Ti6Ru4CuRh in I4/mmm, tetragonal was studied in PBEsol+DMFT, where its electronic heat capacity coefficient γ equals 16.86 mJ/(mol K²).
VCoGe in Pnma (+2% biaxial strain in the (100) plane) was studied in PBEsol+DMFT, where its electronic heat capacity coefficient γ equals 5.013 mJ/(mol K²).
anti-CdI2-type Ti2O (uniaxially strained by -3% along [1-100]) was studied in PBEsol+DMFT, where its electronic heat capacity coefficient γ equals 3.255 mJ/(mol K²).
Within PBEsol+DMFT, W2Fe3As in P63/mmc, hexagonal (same cell size and shape as W2Fe3P) is found to have an electronic heat capacity coefficient γ of 29.736 mJ/(mol K²).
TaNbW2Co8 in P3m1, trigonal was studied in PBEsol+DMFT, where its electronic heat capacity coefficient γ equals 57.04 mJ/(mol K²).
Within PBEsol+DMFT, TiNb3Co7Ag in R3m, rhombohedral is found to have an electronic heat capacity coefficient γ of 47.30 mJ/(mol K²).
TiTa2Si2 in P4/mbm, tetragonal was studied in PBEsol+DMFT, where its electronic heat capacity coefficient γ equals 3.000 mJ/(mol K²).
VNi7 in Fm-3m, cubic ((001) biaxial strain, ε = +1%) was studied in PBEsol+DMFT, where its electronic heat capacity coefficient γ equals 51.696 mJ/(mol K²).
the Ir2CuO6(100) surface in P42/mnm, tetragonal (thickness t = 4.5 Å) was studied in PBEsol+DMFT, where its electronic heat capacity coefficient γ equals 16.200 mJ/(mol K²).
Within PBEsol+DMFT, Ti3C2O in C2/m is found to have an electronic heat capacity coefficient γ of 5.808 mJ/(mol K²).
Within PBEsol+DMFT, the (100) surface of NiS2 in Pnnm (4.5 Å film) is found to have an electronic heat capacity coefficient γ of 8.025 mJ/(mol K²).
NbV2N in C2/m, monoclinic was studied in PBEsol+DMFT, where its electronic heat capacity coefficient γ equals 7.720 mJ/(mol K²).
Within PBEsol+DMFT, ZrNiAl in P63/mmc, hexagonal is found to have an electronic heat capacity coefficient γ of 3.900 mJ/(mol K²).
Ta2FeZn3 in R-3m, rhombohedral (same cell size and shape as Zr2FeZn3) was studied in PBEsol+DMFT, where its electronic heat capacity coefficient γ equals 44.406 mJ/(mol K²).
NbSi3C4 in R3m, rhombohedral was studied in PBEsol+DMFT, where its electronic heat capacity coefficient γ equals 9.152 mJ/(mol K²).
gamma-MoNi3 was studied in PBEsol+DMFT, where its electronic heat capacity coefficient γ equals 10.160 mJ/(mol K²).
HfPdNiAl in P-3m1 was studied in PBEsol+DMFT, where its electronic heat capacity coefficient γ equals 6.016 mJ/(mol K²).
B2 AlRu was studied in PBEsol+DMFT, where its electronic heat capacity coefficient γ equals 4.562 mJ/(mol K²).
MgZrRu4 in F-43m, cubic was studied in PBEsol+DMFT, where its electronic heat capacity coefficient γ equals 20.826 mJ/(mol K²).
BaCo2Sb2 in I4/mmm, tetragonal (same cell size and shape as BaRh2Sb2) was studied in PBEsol+DMFT, where its electronic heat capacity coefficient γ equals 31.115 mJ/(mol K²).
Within PBEsol+DMFT, the ZrTiSn(100) surface in I4/mmm, tetragonal (thickness t = 4.0 Å) is found to have an electronic heat capacity coefficient γ of 21.525 mJ/(mol K²).
fcc Fe in Fm-3m, cubic (uniaxially strained by -0.5% along [110]) was studied in PBEsol+DMFT, where its electronic heat capacity coefficient γ equals 23.59 mJ/(mol K²). Experimentally, unstrained Fe (α, Im-3m) has a Sommerfeld coefficient of 4.76 mJ/(mol K²) (corrected for lattice and spin-wave terms, low-temperature calorimetry).
NbZr2CN2 in I4mm, tetragonal (same cell size and shape as HfZr2CN2) was studied in PBEsol+DMFT, where its electronic heat capacity coefficient γ equals 4.986 mJ/(mol K²).
TiN ((001) biaxial strain, ε = +0.5%) was studied in PBEsol+DMFT, where its electronic heat capacity coefficient γ equals 2.364 mJ/(mol K²). As measured, unstrained TiN (Fm-3m) has a Sommerfeld coefficient of 2.5 mJ/(mol K²) (low-temperature specific heat).
NiPtAl2 in Fm-3m (on the lattice of NiCuAl2) was studied in PBEsol+DMFT, where its electronic heat capacity coefficient γ equals 3.528 mJ/(mol K²).
the WCo(11-20) surface in R-3m, rhombohedral (thickness t = 6.7 Å) was studied in PBEsol+DMFT, where its electronic heat capacity coefficient γ equals 13.442 mJ/(mol K²).
the Cr2MoVN4(11-20) surface in P-6m2, hexagonal (thickness t = 5.5 Å) was studied in PBEsol+DMFT, where its electronic heat capacity coefficient γ equals 17.320 mJ/(mol K²).
Within PBEsol+DMFT, Rh5Ni4 in I4/mmm, tetragonal is found to have an electronic heat capacity coefficient γ of 60.975 mJ/(mol K²).
Within PBEsol+DMFT, Ti3Al in Pm-3n, cubic is found to have an electronic heat capacity coefficient γ of 16.824 mJ/(mol K²).
Ti3C2Ge MAX phase ((0001) biaxial strain, ε = -1.6%) was studied in PBEsol+DMFT, where its electronic heat capacity coefficient γ equals 6.318 mJ/(mol K²). In experiments on unstrained Ti3C2Ge (MAX phase, P63/mmc), the Sommerfeld coefficient is 6.42 mJ/(mol K²) (low-temperature heat capacity).
MoN in P63/mmc, hexagonal (at a pressure of 6 GPa) was studied in PBEsol+DMFT, where its electronic heat capacity coefficient γ equals 1.870 mJ/(mol K²).
Co4AlGa2Ge in Pmmm, orthorhombic was studied in PBEsol+DMFT, where its electronic heat capacity coefficient γ equals 35.256 mJ/(mol K²).